Compound, Symmetry, Theory, Result
Cu2InScO4, #10, PBEsol, unit cell volume 105.5 Å³; number of atoms in the cell 8
Cu2SbCl6, C2, r²SCAN+U+rVV10, unit cell volume 884.2 Å³; number of formula units Z 4; volume per atom 24.56 Å³
RuIr3Si8, Cmmm, PBEsol, unit cell volume (Z = 2) 363.9 Å³; volume per atom 15.16 Å³
YTl3, #194, r2SCAN, unit cell volume 213.5 Å³; number of formula units Z 2
carbon ditelluride, #136, rev-vdW-DF2, unit cell volume 209.9 Å³; number of formula units Z 2; volume per atom 34.98 Å³
InB3N2As2, #25, rev-vdW-DF2, unit cell volume 116.9 Å³; number of formula units Z 1
NbV5C3, #12, r²SCAN+rVV10, unit cell volume 415.8 Å³; number of formula units Z 4
ordered Sr0.5Ca2.5Zn2Ga, #156, PBEsol, unit cell volume (12 atoms) 291.9 Å³